DFT results

Calculations on B1 InSe with r²SCAN (remark: has imaginary modes) yield a most imaginary phonon frequency of -24 cm-1 and a highest phonon frequency of 139 cm-1.

With HSE06, we obtain for CuGe2As3 (space group Cc) (at 2 gigapascals) a calculated smallest direct gap of 0.274 eV.

Calculations on LiCsTeBr6 (space group P312) with TASK (remark: doubtful) yield a mean electron mass of 3.83 m_e.

With r2SCAN+U, we obtain for AmURa2O6 (space group C2/m) a largest spin moment within a sphere of 5.31 μB and a best other order less best altermagnet of -9.7 meV per magnetic atom.

Calculations on MgPt2Al (space group Fm-3m) with r²SCAN yield an absorption of a small sphere in water (400 to 700 nm) of 26 μm²/μm³ and an absorption of a small sphere in water (700 to 1350 nm) of 3.5 μm²/μm³.

With r²SCAN, we obtain for TiCu3Ba4O9 (space group Pm-3n) an energy above hull of 23 meV/atom, a cohesive energy of 5.24 eV/atom and a density of 6.33 g/cm³.

With r2SCAN with HSE06's shift, we obtain for amorphous As30Ge26Te44 (remark: a learned potential made the glass) a refractive index at 1550 nm of 4.289.

Calculations on amorphous Fe-B-P-Ta alloy (18 at.% B, 7 at.% P and 5 at.% Ta, balance Fe) with r²SCAN (remark: a learned potential made the glass) yield a density of 7.95 g/cm³.